{"formula": "rhombohedral Ag1 Fr5 Sb2", "sg": "R-3m", "xc": "r2SCAN+rVV10", "distance to the next valence band [eV]": 0.28}
{"formula": "rhombohedral Bi1 Sc1 Te3", "sg": "R3m", "xc": "r2SCAN+rVV10", "distance to the next valence band [eV]": 0.30}